Computed values

Task: estimate the r2SCAN+rVV10 result for Cl2 F1 Ge1 K1 [P2_1/m, #11].
Answer: density 2.49 g/cm³, energy above competing phases 66 meV/atom and cohesive energy 3.58 eV/atom

Q: What does DFT (PBE) give for double perovskite Y2NiMnO6?
A: The density is 5.86 g/cm³, the energy above competing phases is 15 meV/atom and the cohesive energy is 6.06 eV/atom.

Q: What does r2SCAN+U give for Gd1 O6 Sc1 W1 [P2_1, #4]?
A: The density is 6.97 g/cm³ and the energy above competing phases is 52 meV/atom.

Task: estimate the DFT (r2SCAN) result for K3 Ni1 O1 Te1 [P2_1/m, #11].
Answer: density 2.94 g/cm³, energy above competing phases 45 meV/atom and cohesive energy 3.18 eV/atom

Task: estimate the DFT (r2SCAN) result for Bi1 Ca2 O6 V1 [Cmc2_1, #36].
Answer: density 4.93 g/cm³, energy above competing phases -40 meV/atom and cohesive energy 5.52 eV/atom

Task: estimate the DFT (r2SCAN) result for In1 Pd1 Tb1 [P-62m, #189].
Answer: density 9.66 g/cm³, energy above competing phases -37 meV/atom and states at Fermi level 0.77 per eV per atom

Task: estimate the DFT (PBE) result for Au1 Co6 Fe4 Zr1 [P4/mmm, #123].
Answer: density 9.47 g/cm³, energy above competing phases 53 meV/atom, cohesive energy 5.03 eV/atom and states at Fermi level 0.40 per eV per atom

In experiments on Nb1 Se3 (monoclinic, Pm), the density is 6.406 g/cm³.
Task: estimate the optB86b-vdW result for Nb1 Se3 [P2_1/m, #11].
Answer: density 6.42 g/cm³ and states at Fermi level 0.29 per eV per atom

As measured, AlI3 (P21/c) has a density of 3.95 g/cm³ (printed as specific gravity).
Task: estimate the r2SCAN+D4 result for AlI3 [C2/m].
Answer: density 4.05 g/cm³

Task: estimate the DFT (r2SCAN) result for Si7O2N7H3 [P1].
Answer: density 2.41 g/cm³ and cohesive energy 5.46 eV/atom

Task: estimate the DFT (r2SCAN) result for In2 Mg1 [I4/mmm, #139].
Answer: density 5.88 g/cm³, cohesive energy 2.24 eV/atom and states at Fermi level 0.39 per eV per atom

Q: What does DFT (r2SCAN) give for O2 Y2 Zn1 [I4/mmm, #139]?
A: The density is 5.06 g/cm³, the energy above competing phases is 153 meV/atom, the cohesive energy is 5.65 eV/atom and the states at Fermi level is 0.21 per eV per atom.

Q: What does DFT (r2SCAN) give for F6 Pd1 Tl2 [P-3m1, #164]?
A: The density is 7.30 g/cm³, the energy above competing phases is 11 meV/atom and the cohesive energy is 3.32 eV/atom.

Task: estimate the r2SCAN+rVV10 result for Br1 Cl1 [Aem2, #39].
Answer: density 3.41 g/cm³ and cohesive energy 1.51 eV/atom

Q: What does r2SCAN+U give for Co1 Cr1 F6 Li1 [P4_2nm, #102]?
A: The density is 3.93 g/cm³ and the energy above competing phases is -15 meV/atom.

Experiment gives Fe1 H2 O2 (P-3m1) a density of 3.4 g/cm³ (given as specific gravity) and a cohesive energy of 1918.9 kJ/mol (standard enthalpy of atomisation at 298 K).
Q: What does DFT (r2SCAN) give for Fe1 H2 O2 [P-3m1, #164]?
A: The density is 3.60 g/cm³, the energy above competing phases is 86 meV/atom and the cohesive energy is 4.12 eV/atom.

Task: estimate the DFT (r2SCAN) result for Cd2 Cs1 Sb2 [I4/mmm, #139].
Answer: density 5.71 g/cm³, cohesive energy 1.94 eV/atom and states at Fermi level 0.343 per eV per atom

Task: estimate the DFT (r2SCAN) result for Cu2 Fe1 Ni1 O4 [P2/m, #10].
Answer: density 5.85 g/cm³, energy above competing phases 53 meV/atom, cohesive energy 4.63 eV/atom and states at Fermi level 0.52 per eV per atom

Task: estimate the r2SCAN+rVV10 result for B1 S1 Ta3 [Cmcm, #63].
Answer: density 13.32 g/cm³, energy above competing phases 79 meV/atom, cohesive energy 7.62 eV/atom and states at Fermi level 0.35 per eV per atom

Q: What does r2SCAN+rVV10 give for CsLi2Br3 [Immm]?
A: The density is 3.78 g/cm³, the energy above competing phases is 3 meV/atom and the cohesive energy is 3.25 eV/atom.

As measured, BiPdTe (P213) has a density of 10 g/cm³ (michenerite).
Task: estimate the DFT (PBE) result for michenerite (BiPdTe).
Answer: density 9.52 g/cm³, energy above competing phases -25 meV/atom, cohesive energy 3.22 eV/atom and states at Fermi level 0.49 per eV per atom

Task: estimate the r2SCAN+rVV10 result for Ba1 Cu1 F4 [Cmc2_1, #36].
Answer: density 5.45 g/cm³, energy above competing phases 0 meV/atom and cohesive energy 4.73 eV/atom

Task: estimate the DFT (PBEsol) result for Ag3 Cl4 K1 [Pm-3m, #221].
Answer: density 4.734 g/cm³, mean distance to the nearest neighbour 2.807 Å, lattice constant a 5.614 Å, mean distance from Ag to its 6 nearest neighbours 2.807 Å and mean distance from K to its 6 nearest neighbours 2.807 Å

In experiments on In (I4/mmm), the density is 7.31 g/cm³ (A6, 298 K).
Q: What does DFT (PBEsol) give for In [I4/mmm, #139]?
A: The density is 7.449 g/cm³.